rhombohedral Ba6SrZr(BO3)6 in #148 by r2SCAN → bulk elastic modulus 70 GPa
Ca2Cu3AgAl4 in P-4m2 by r2SCAN → bulk elastic modulus 76 GPa
trigonal CoSO4 in #152 by r2SCAN+U → bulk elastic modulus 29 GPa
rhombohedral Ba7Fe(BO3)6 in #148 by r2SCAN+U → bulk elastic modulus 66 GPa
monoclinic Sc6SbS5 in #12 by r2SCAN → bulk elastic modulus 96 GPa
orthorhombic RuPdInGa in #47 by PBEsol → bulk elastic modulus 176 GPa
rhombohedral ScHfAs2 in #166 by r2SCAN → bulk elastic modulus 111 GPa
tetragonal CaMg2Cu2 in #139 by PBEsol → bulk elastic modulus 52 GPa
cubic LaYMgGa in #216 by r2SCAN → bulk elastic modulus 50 GPa
hexagonal ScCd2 in #191 by HSE12s → bulk elastic modulus 65 GPa
orthorhombic MoCo5 in #65 by SevenNet-0 (machine-learned potential) → bulk elastic modulus 233 GPa
hexagonal Ti4SnC3 in #194 by PBEsol → bulk elastic modulus 189 GPa
chalcopyrite TlCuS2 in #122 by r2SCAN → bulk elastic modulus 64 GPa
tetragonal LaAu2In2 in #139 by r2SCAN → bulk elastic modulus 88 GPa
orthorhombic Y6PdZn5 in #71 by r2SCAN → bulk elastic modulus 70 GPa
orthorhombic LaAsS in #62 by r2SCAN → bulk elastic modulus 76 GPa
AuLiCu2 in P4/mmm by HISS → bulk elastic modulus 93 GPa
tetragonal Ca2HFCl2 in #115 by SevenNet-l3i5+D3(BJ) (machine-learned potential) → bulk elastic modulus 52 GPa
orthorhombic LaNi2Sn in #51 by r2SCAN → bulk elastic modulus 77 GPa
monoclinic ScV2O6 in #8 by r2SCAN+U+rVV10 → bulk elastic modulus 51 GPa
orthorhombic TaAlB in #63 by r2SCAN → bulk elastic modulus 207 GPa
orthorhombic Mn5Fe in #65 by r2SCAN → bulk elastic modulus 81 GPa
trigonal BeCd5S2Te4 in #156 by PBEsol → bulk elastic modulus 48 GPa
In2Ga3AlNP5 in Cm by PET-MAD-S 1.6 (machine-learned potential) → bulk elastic modulus 82 GPa
orthorhombic Sc3BiSb2 in #71 by r2SCAN+rVV10 → bulk elastic modulus 70 GPa
CuInTe2 in I-42d by r2SCAN → bulk elastic modulus 49 GPa [experiment: bulk modulus = 45.4 GPa (chalcopyrite)]
Ga3AlSb2As2 in Pmm2 by PBEsol → bulk elastic modulus 59 GPa
hexagonal InP in #187 by PBEsol → bulk elastic modulus 74 GPa [experiment: InP (F-43m): bulk modulus = 73 GPa]
tetragonal LaIr2Si in #141 by r2SCAN → bulk elastic modulus 170 GPa
orthorhombic Ba6Zn2Ga in #69 by r2SCAN+rVV10 → bulk elastic modulus 16 GPa
orthorhombic BaLaAu2 in #31 by r2SCAN → bulk elastic modulus 48 GPa
tetragonal MgCu4Au5 in #123 by r2SCAN → bulk elastic modulus 137 GPa